DFT results

Compound	Symmetry	Theory	Result
NpPd2Ge2	I4/mmm	DFT (r2SCAN)	unit cell volume 187.3 Å³; number of formula units Z 2
InGaP2	P3m1	PBE+D3(BJ)	unit cell volume 91.94 Å³; number of formula units Z 1
Nb2Cu3Ni	P63/mmc	MACE-MPA-0 (machine-learned potential)	unit cell volume 164.7 Å³; number of atoms in the cell 12
Al4Ga3N5As2	R3m	PW91	unit cell volume (hexagonal axes, 42 atoms) 590.1 Å³
cubic Laves phase ZrV2	-	SevenNet-0 (machine-learned potential)	unit cell volume 398.7 Å³; number of formula units Z 8; volume per atom 16.61 Å³
Ca4Ir4Si3Ge	R3	DFT (LDA)	unit cell volume (hexagonal axes) 736.0 Å³; number of atoms in the cell 36
ScAsSe	P4/nmm	rev-vdW-DF2	unit cell volume (6 atoms) 116.7 Å³
ordered Hf0.5Ti0.5O2	I41/amd	PET-OMAD-S (machine-learned potential)	unit cell volume 287.4 Å³; number of atoms in the cell 24